First-principles data

monoclinic Br₆Cs₃La [C2/c] by r2SCAN+rVV10 shifted to the HSE06 gap -> direct optical absorption onset E_onset at 1 μm⁻¹ 5.51 eV, calculated absorption threshold measured from the band-gap energy 0.15 eV, direct optical absorption onset E_onset at 10 μm⁻¹ 5.75 eV, α_dir(589 nm) 0.00 per μm, photovoltaic efficiency limit of a 0.5 μm film from direct optical transitions 0.0 %
monoclinic Bi₃O₉SbTi [P2₁] by r2SCAN shifted to the HSE06 gap + SOC -> direct optical absorption onset E_onset at 1 μm⁻¹ 4.20 eV, calculated absorption threshold measured from the band-gap energy 0.23 eV, direct optical absorption onset E_onset at 10 μm⁻¹ 4.42 eV, α_dir(589 nm) 0.00 per μm, photovoltaic efficiency limit of a 0.5 μm film from direct optical transitions 0.0 %